Simulation summary

With hybrid DFT (HSE06), we obtain for substitutional Al on the Ge site at the GeO2/Ge(001) interface (1.55×10¹⁴ per cm²) (remark: a nearly equal site gives another shift; a lone dopant may differ; an idealized interface; this method failed its lab check) an impurity energy at the interface relative to the Ge interior of -2.57 eV.
Calculations on WNb2Rh3 in P4/mmm with DFT (r2SCAN) yield a ρ of 12.29 g/cc, a mean nearest-neighbour (NN) spacing of 2.750 angstrom, a lattice parameter along the a axis of 2.800 angstrom, a unit-cell edge length c of 11.70 angstrom and an average distance from the W site to its 12 nearest neighbors of 2.746 angstrom.
With DFT (r2SCAN), we obtain for Cs2KSbF6 in Fm-3m a ρ of 4.233 g/cc, a mean nearest-neighbour (NN) spacing of 2.457 angstrom, a lattice parameter along the a axis of 9.467 angstrom and an average distance from the Sb site to its 6 nearest neighbors of 2.189 angstrom.
With r²SCAN+rVV10, we obtain for C3H2F3N in P212121 a hole effective mass along c of 9.7 m0, a hole effective mass along [010] of 23 m0 and a hole effective mass along [100] of 44 m0.